Al5 Ir6 Mg1 (Immm, #71) / DFT-r2SCAN / elastic stiffness C44: 143 GPa / elastic stiffness C55: 137 GPa / elastic stiffness C66: 142 GPa
Ca1 Ge1 I4 (Cmmm, #65) / DFT-r2SCAN / E_form: -1.0 eV atom⁻¹
Hf2 Si4 Ta3 (P2₁/c, #14) / DFT-r2SCAN / resistivity–mean free path product along the worst axis: 28.2 ×10⁻¹⁶ Ω m²
Ca2 O3 Sr1 (P-3m1, #164), negative charge carriers (e⁻) / r2SCAN+SOC / peak τ-scaled power factor σS²/τ at 300 K: 11 ×10¹⁰ W/(m K² s) / peak τ-scaled power factor σS²/τ at 600 K: 31 ×10¹⁰ W/(m K² s) / peak τ-scaled power factor σS²/τ at 900 K: 54 ×10¹⁰ W/(m K² s)